DFT results

DFT-PBEsol run on V2Nb2C3N (No. 166) finished: E_form = -0.7 eV/atom
DFT-r2SCAN run on LaNiSi2 (Cmcm) finished: E_form = -0.8 eV/atom
DFT-r2SCAN run on RuLaSbO6 (No. 149) finished: E_form = -2.1 eV/atom
DFT-PBEsol run on zinc hafnium oxide ZnHfO3 (No. 161) finished: E_form = -2.6 eV/atom
DFT-r2SCAN run on LaVC2 (Pnma) finished: E_form = -0.3 eV/atom
PET-MAD-S 1.6 (machine-learned potential) run on Al7PAs4Sb2 (No. 160) finished: E_form = -0.5 eV/atom
DFT-r2SCAN run on SrRhO2 (Cmcm) finished: E_form = -1.9 eV/atom
BEEF-vdW, with its ensemble's spread run on eskolaite (chromium(III) oxide) finished: E_form = -2.0 eV/atom; vs lab value: formation enthalpy -1130 kJ/mol (eskolaite, 298 K)